We ran r²SCAN on AgHgAsS3 (Cc) (remark: signs depend on the cell's orientation) and found that its piezoelectric polarisation per unit strain, e31 is -0.18 C/m2, its piezoelectric polarisation per unit strain, e32 is 0.15 C/m2, its piezoelectric polarisation per unit strain, e33 is -0.30 C/m2 and its piezoelectric polarisation per unit strain, e35 is 0.36 C/m2. We ran r2SCAN+U and HSE06 on MnO₆SbZn₂ (P1, no. 1) (remark: signs depend on the cell's orientation) and found that its piezoelectric polarisation per unit strain, e11 is 0.20 C/m2, its piezoelectric polarisation per unit strain, e12 is 0.11 C/m2, its piezoelectric polarisation per unit strain, e13 is 0.02 C/m2, its piezoelectric polarisation per unit strain, e14 is -0.01 C/m2, its piezoelectric polarisation per unit strain, e15 is 0.46 C/m2 and its piezoelectric polarisation per unit strain, e16 is 0.16 C/m2. We ran r2SCAN and HSE06 on Cu₂GaLaO₇Sr₂ (Ima2, no. 46) (remark: signs depend on the cell's orientation) and found that its piezoelectric polarisation per unit strain, e15 is 0.20 C/m2, its piezoelectric polarisation per unit strain, e24 is 0.04 C/m2, its piezoelectric polarisation per unit strain, e31 is 0.37 C/m2, its piezoelectric polarisation per unit strain, e32 is 0.00 C/m2 and its piezoelectric polarisation per unit strain, e33 is -0.67 C/m2. When O₉P₂VZn₂ (I4cm, no. 108) is calculated with r2SCAN+U and HSE06 (remark: signs depend on the cell's orientation), the piezoelectric polarisation per unit strain, e15 is 0.61 C/m2, the piezoelectric polarisation per unit strain, e31 is 0.00 C/m2 and the piezoelectric polarisation per unit strain, e33 is -0.20 C/m2. We ran r²SCAN on AgO₇P₂Sc (C2, no. 5) (remark: signs depend on the cell's orientation) and found that its piezoelectric polarisation per unit strain, e34 is 0.12 C/m2 and its piezoelectric polarisation per unit strain, e36 is -0.23 C/m2. When SnB2O3F2 (P31m) is calculated with r²SCAN (remark: signs depend on the cell's orientation), the piezoelectric polarisation per unit strain, e11 is -0.08 C/m2, the piezoelectric polarisation per unit strain, e15 is 0.69 C/m2, the piezoelectric polarisation per unit strain, e31 is 0.86 C/m2 and the piezoelectric polarisation per unit strain, e33 is 1.29 C/m2. When BaSr2As4 (Fdd2) is calculated with r2SCAN+rVV10 and r2SCAN (remark: signs depend on the cell's orientation), the piezoelectric polarisation per unit strain, e15 is -0.15 C/m2, the piezoelectric polarisation per unit strain, e24 is 0.14 C/m2, the piezoelectric polarisation per unit strain, e31 is -0.04 C/m2, the piezoelectric polarisation per unit strain, e32 is 0.02 C/m2 and the piezoelectric polarisation per unit strain, e33 is -0.42 C/m2. We ran r2SCAN+rVV10 and r2SCAN on SeTeZn₂ (I4̄2d, no. 122) (remark: signs depend on the cell's orientation) and found that its piezoelectric polarisation per unit strain, e14 is 0.02 C/m2 and its piezoelectric polarisation per unit strain, e36 is 0.02 C/m2. When indium monotelluride (R3m, no. 160) is calculated with r2SCAN+rVV10 and r2SCAN (remark: signs depend on the cell's orientation), the piezoelectric polarisation per unit strain, e15 is 0.05 C/m2, the piezoelectric polarisation per unit strain, e22 is -0.02 C/m2, the piezoelectric polarisation per unit strain, e31 is 0.02 C/m2 and the piezoelectric polarisation per unit strain, e33 is 0.05 C/m2. We ran r2SCAN+rVV10 and r2SCAN on Ga₂MgSeTe₃ (P1, no. 1) (remark: signs depend on the cell's orientation) and found that its piezoelectric polarisation per unit strain, e21 is -0.03 C/m2, its piezoelectric polarisation per unit strain, e22 is 0.04 C/m2, its piezoelectric polarisation per unit strain, e23 is 0.01 C/m2, its piezoelectric polarisation per unit strain, e24 is 0.00 C/m2, its piezoelectric polarisation per unit strain, e25 is -0.08 C/m2 and its piezoelectric polarisation per unit strain, e26 is 0.00 C/m2. When chalcopyrite silver aluminum selenide is calculated with r²SCAN (remark: signs depend on the cell's orientation), the piezoelectric polarisation per unit strain, e14 is 0.28 C/m2 and the piezoelectric polarisation per unit strain, e36 is 0.07 C/m2. When C₇H₁₄O₂Cl₂ (P1, no. 1) is calculated with r2SCAN+rVV10 and r2SCAN (remark: signs depend on the cell's orientation), the piezoelectric polarisation per unit strain, e31 is 0.00 C/m2, the piezoelectric polarisation per unit strain, e32 is -0.05 C/m2, the piezoelectric polarisation per unit strain, e33 is -0.07 C/m2, the piezoelectric polarisation per unit strain, e34 is -0.08 C/m2, the piezoelectric polarisation per unit strain, e35 is 0.04 C/m2 and the piezoelectric polarisation per unit strain, e36 is 0.02 C/m2. When AlCOSc (P6₃mc, no. 186) is calculated with r²SCAN (remark: signs depend on the cell's orientation), the piezoelectric polarisation per unit strain, e15 is -0.24 C/m2, the piezoelectric polarisation per unit strain, e31 is -0.48 C/m2 and the piezoelectric polarisation per unit strain, e33 is 1.49 C/m2. When indium aluminum telluride (InAl₃Te₄) (P6₃mc, no. 186) is calculated with r2SCAN+rVV10 and r2SCAN (remark: signs depend on the cell's orientation), the piezoelectric polarisation per unit strain, e15 is -0.03 C/m2, the piezoelectric polarisation per unit strain, e31 is -0.02 C/m2 and the piezoelectric polarisation per unit strain, e33 is -0.09 C/m2. When LiB6C (Amm2) is calculated with r²SCAN (remark: signs depend on the cell's orientation), the piezoelectric polarisation per unit strain, e15 is 0.04 C/m2, the piezoelectric polarisation per unit strain, e24 is -0.30 C/m2, the piezoelectric polarisation per unit strain, e31 is 0.05 C/m2, the piezoelectric polarisation per unit strain, e32 is -0.23 C/m2 and the piezoelectric polarisation per unit strain, e33 is 0.16 C/m2. When Ca₂CrO₇P (Cm, no. 8) is calculated with r2SCAN+U and HSE06 (remark: signs depend on the cell's orientation), the piezoelectric polarisation per unit strain, e11 is 0.51 C/m2, the piezoelectric polarisation per unit strain, e12 is -0.05 C/m2, the piezoelectric polarisation per unit strain, e13 is 0.01 C/m2, the piezoelectric polarisation per unit strain, e15 is -0.26 C/m2, the piezoelectric polarisation per unit strain, e24 is 0.47 C/m2 and the piezoelectric polarisation per unit strain, e26 is -0.35 C/m2. We ran r²SCAN on BBr₂KO₃Zn₂ (R32, no. 155) (remark: signs depend on the cell's orientation) and found that its piezoelectric polarisation per unit strain, e11 is -0.12 C/m2 and its piezoelectric polarisation per unit strain, e14 is 0.01 C/m2. We ran r2SCAN and PBEsol+U on NiGaCr4S8 (F-43m) (remark: signs depend on the cell's orientation) and found that its piezoelectric polarisation per unit strain, e14 is 0.03 C/m2. When In₂Se₂Te (I4₁md, no. 109) is calculated with r2SCAN+rVV10 and r2SCAN (remark: signs depend on the cell's orientation), the piezoelectric polarisation per unit strain, e15 is -0.11 C/m2, the piezoelectric polarisation per unit strain, e31 is -0.13 C/m2 and the piezoelectric polarisation per unit strain, e33 is 0.13 C/m2. We ran r²SCAN on Ag2ZnSiS4 (Pc) (remark: signs depend on the cell's orientation) and found that its piezoelectric polarisation per unit strain, e31 is 0.02 C/m2, its piezoelectric polarisation per unit strain, e32 is -0.02 C/m2, its piezoelectric polarisation per unit strain, e33 is 0.04 C/m2 and its piezoelectric polarisation per unit strain, e35 is 0.17 C/m2. When Pr2Be2GeO7 (P-421m) is calculated with r²SCAN (remark: signs depend on the cell's orientation), the piezoelectric polarisation per unit strain, e14 is 0.20 C/m2 and the piezoelectric polarisation per unit strain, e36 is 0.23 C/m2. We ran r²SCAN on magnesium cadmium sulfide (MgCdS₂) (P4̄m2, no. 115) (remark: signs depend on the cell's orientation) and found that its piezoelectric polarisation per unit strain, e15 is -0.29 C/m2 and its piezoelectric polarisation per unit strain, e31 is -0.32 C/m2. We ran r²SCAN on F₂OTe (P2₁, no. 4) (remark: signs depend on the cell's orientation) and found that its piezoelectric polarisation per unit strain, e34 is 0.24 C/m2 and its piezoelectric polarisation per unit strain, e36 is -0.05 C/m2. When Ba3As4 (Fdd2) is calculated with r2SCAN+rVV10 and r2SCAN (remark: signs depend on the cell's orientation), the piezoelectric polarisation per unit strain, e15 is -0.08 C/m2, the piezoelectric polarisation per unit strain, e24 is 0.01 C/m2, the piezoelectric polarisation per unit strain, e31 is -0.07 C/m2, the piezoelectric polarisation per unit strain, e32 is -0.05 C/m2 and the piezoelectric polarisation per unit strain, e33 is -0.13 C/m2. When As₃O₉Y (Cc, no. 9) is calculated with r²SCAN (remark: signs depend on the cell's orientation), the piezoelectric polarisation per unit strain, e11 is -0.08 C/m2, the piezoelectric polarisation per unit strain, e12 is -0.18 C/m2, the piezoelectric polarisation per unit strain, e13 is -0.12 C/m2, the piezoelectric polarisation per unit strain, e15 is 0.00 C/m2, the piezoelectric polarisation per unit strain, e24 is 0.25 C/m2 and the piezoelectric polarisation per unit strain, e26 is 0.09 C/m2. We ran PBEsol+U on B₄O₁₂SrV₃ (P1, no. 1) (remark: signs depend on the cell's orientation) and found that its piezoelectric polarisation per unit strain, e31 is 0.08 C/m2, its piezoelectric polarisation per unit strain, e32 is -0.18 C/m2, its piezoelectric polarisation per unit strain, e33 is -0.46 C/m2, its piezoelectric polarisation per unit strain, e34 is 0.33 C/m2, its piezoelectric polarisation per unit strain, e35 is -0.28 C/m2 and its piezoelectric polarisation per unit strain, e36 is -0.18 C/m2. When ZnIn3AsSe4 (P1) is calculated with r2SCAN+rVV10 and r2SCAN (remark: signs depend on the cell's orientation), the piezoelectric polarisation per unit strain, e11 is -0.02 C/m2, the piezoelectric polarisation per unit strain, e12 is 0.09 C/m2, the piezoelectric polarisation per unit strain, e13 is -0.13 C/m2, the piezoelectric polarisation per unit strain, e14 is 0.08 C/m2, the piezoelectric polarisation per unit strain, e15 is 0.03 C/m2 and the piezoelectric polarisation per unit strain, e16 is 0.02 C/m2. We ran r2SCAN and HSE06 on AgFO₂ (C222₁, no. 20) (remark: signs depend on the cell's orientation) and found that its piezoelectric polarisation per unit strain, e14 is -0.53 C/m2, its piezoelectric polarisation per unit strain, e25 is -0.04 C/m2 and its piezoelectric polarisation per unit strain, e36 is -0.50 C/m2. We ran r²SCAN on B₄Na₃O₁₂Y₃ (P6₃mc, no. 186) (remark: signs depend on the cell's orientation) and found that its piezoelectric polarisation per unit strain, e15 is -0.01 C/m2, its piezoelectric polarisation per unit strain, e31 is 0.01 C/m2 and its piezoelectric polarisation per unit strain, e33 is 0.65 C/m2. When Mg₃O₁₂Si₄ (Cc, no. 9) is calculated with r2SCAN+rVV10 and r2SCAN (remark: signs depend on the cell's orientation), the piezoelectric polarisation per unit strain, e11 is 0.01 C/m2, the piezoelectric polarisation per unit strain, e12 is 0.00 C/m2, the piezoelectric polarisation per unit strain, e13 is 0.01 C/m2, the piezoelectric polarisation per unit strain, e15 is 0.00 C/m2, the piezoelectric polarisation per unit strain, e24 is -0.01 C/m2 and the piezoelectric polarisation per unit strain, e26 is -0.01 C/m2. When HfOSe (P2₁3, no. 198) is calculated with r²SCAN (remark: signs depend on the cell's orientation), the piezoelectric polarisation per unit strain, e14 is -0.39 C/m2. When SrV4O10 (Cm) is calculated with r2SCAN+U and HSE06 (remark: signs depend on the cell's orientation), the piezoelectric polarisation per unit strain, e31 is 0.00 C/m2, the piezoelectric polarisation per unit strain, e32 is 0.15 C/m2, the piezoelectric polarisation per unit strain, e33 is 0.34 C/m2 and the piezoelectric polarisation per unit strain, e35 is 0.08 C/m2.